DFT results

At the r2SCAN+rVV10 level, rhombohedral ZnFr₄Sb₂ (space group R3̄m) shows an energy above hull (E_hull) of 0.0 meV/atom, a ρ of 5.33 g cm⁻³ and a heat of formation with spin-orbit effects included of -0.535 eV atom⁻¹.
At the r2SCAN level, hexagonal Sc₂SbBi (space group P6₃/mmc) shows a calculated energy band gap of 0.0 eV.
At the MACE-MPA-0 (machine-learned potential) level, TiAl5 (space group C2/m) shows a cell volume per atom of 16 Å³/atom.
According to an estimate of Ce³⁺'s light (r2SCAN+U ΔSCF and a learned potential's force constants), orthorhombic CaSiN₂ (calcium silicon nitride) (space group P2₁2₁2₁) has an estimated Stokes shift for trivalent cerium of 0.26 eV and an estimated PL linewidth of each Ce(III) doublet component at T = 300 K of 209 meV.
At the r2SCAN level, monoclinic PdMg₁₁Sr (space group C2/m) shows an ε1 at 633 nm of -19 and an ε2 at 633 nm of 14.
According to r2SCAN+U and HSE06, Bi2NiPtO6 (space group R3) (remark: signs depend on the cell's orientation) has a piezoelectric constant d11 of -3.3 pC/N, a piezoelectric constant d14 of 0.5 pC/N, a piezoelectric constant d15 of 16.3 pC/N, a piezoelectric constant d22 of 14.2 pC/N, a piezoelectric constant d31 of -0.3 pC/N and a piezoelectric constant d33 of 18.9 pC/N.
At the r2SCAN level, tetragonal ThLa₂PN₅ (space group I4/mcm) shows an energy above hull (E_hull) of 1 meV/atom, a cohesive energy per atom of 6.09 eV atom⁻¹, a ρ of 8.06 g cm⁻³ and a heat of formation with spin-orbit effects included of -1.522 eV atom⁻¹.
At the r2SCAN+rVV10 level, trigonal Mn₂GeBr₆ (space group P3̄1m) (ordered, space group P3̄1m, 33% unlike pairs) shows a cell volume per atom of 27 Å³/atom.